crystal & symmetry & method & B_0 [GPa] \\
\hline
MgPb3Sn2Se6 & P3m1 & DFT (PBEsol) & 56 \\
V2Fe3Zn & P4/mmm & r2SCAN meta-GGA & 131 \\
FeCo6Al5 & Cmmm & r2SCAN meta-GGA & 180 \\
Y6In2O & Fm-3m & DFT (PBEsol) & 67 \\
PdAuZn2 & P4/mmm & r2SCAN meta-GGA & 147 \\
SrGe(AsO4)2 & C2/m & r2SCAN meta-GGA & 74 \\
C4H14CaN2O7 & P-1 & r2SCAN+rVV10 & 17 \\
Pt2Cu5Ni & I4/mmm & DFT (PBEsol) & 207 \\
Mn3Sn3Te2O16 & Cm & r2SCAN+U & 113 \\
Bi2Mg4O9 & Pbcn & r2SCAN meta-GGA & 129 \\
CaVO2 & R-3m & r2SCAN meta-GGA & 151 \\
SrEuH2Cl2 & P4mm & r2SCAN meta-GGA & 44 \\
B2 MgLa & Pm-3m & r2SCAN meta-GGA & 34 \\
LaInSe2 & R-3m & DFT (PBEsol) & 38 \\
Ti3RuRh2 & P4/mmm & HSE06 hybrid DFT & 222 \\
LaIrPtSi2 & P4/nmm & r2SCAN meta-GGA & 166 \\
Cd4Zn2Se3STe2 & C2 & Stillinger-Weber (force field) & 57 \\
Zr3Ag2Zn4 & P-3m1 & r2SCAN meta-GGA & 112 \\
ErRh3Si2 & Imma & r2SCAN meta-GGA & 189 \\
K3MnCrO8 & R3m & r2SCAN meta-GGA & 31 \\
Hg2Zn6S7Se & P3m1 & Stillinger-Weber (force field) & 84 \\
Ni3TiSe2S2 & Cmm2 & r2SCAN meta-GGA & 38 \\
Ge3O4 & Pbam & r2SCAN meta-GGA & 77 \\
MgPd4Zn & C2/m & r2SCAN meta-GGA & 144 \\